- RuMoTaTi [P4mm, no. 99]: DFT (r2SCAN) cell volume V (4 atoms) 62.60 Å³
- InHf3N [Pm-3m, no. 221]: r²SCAN+rVV10 cell volume V (Z = 1) 87.45 Å³
- GaNa3F6 [Fm-3m, no. 225]: DFT (PBEsol) cell volume V 532.8 Å³, number of atoms in the cell 40
- alpha-Ti [P63/mmc]: DFT (PBE) cell volume V (2 atoms) 34.87 Å³
- ordered In0.25Ga0.75As0.75Sb0.25 [Cm, no. 8]: PBE+D3 cell volume V 418.2 Å³, number of atoms in the cell 16
- ZnPd3Ca4 [Pmm2, no. 25]: DFT (r2SCAN) cell volume V (Z = 1) 192.6 Å³, volume per atom 24.08 Å³
- CuZn8 [I4/mmm]: DFT (PBEsol) cell volume V (Z = 2) 245.0 Å³
- Rb2K2CdP2 [R-3m]: DFT (r2SCAN) cell volume V (hexagonal axes, Z = 3) 805.1 Å³, volume per atom 38.34 Å³
- IrAlSi6 [R-3m]: DFT (r2SCAN) cell volume V (hexagonal axes) 1786 Å³, number of formula units Z 12
- Hf5ZrO2 [C2]: MACE-MPA-0 (machine-learned potential) cell volume V 277.0 Å³, number of formula units Z 2
- EuOHBr [C2/m, no. 12]: DFT (r2SCAN) cell volume V (Z = 4) 321.1 Å³, volume per atom 20.07 Å³
- rhombohedral Sb [R-3m, no. 166]: DFT (PBEsol) cell volume V (hexagonal axes) 179.2 Å³, number of atoms in the cell 6